monoclinic IrCaSr2O6 (space group P21/c)
functional: r²SCAN
maximum phonon frequency: 751 cm⁻¹
DOS-weighted average phonon frequency ω_av: 313 cm⁻¹
Debye temperature from the first moment of the phonon density of states: 601 K
widest phononic band gap: 130 cm⁻¹
zero-point energy: 58.2 meV per atom
isochoric specific heat capacity (298 K): 0.399 J g⁻¹ K⁻¹